Simulation summary

| Crystal | Symmetry | Method | Unit cell volume [Å³] | Number of formula units Z | Volume per atom [Å³] |
|---|---|---|---|---|---|
| As₂PdSrZn | I4̄m2 | PET-MAD-S 1.6 (machine-learned potential) | 205.3 | 2 | 20.53 |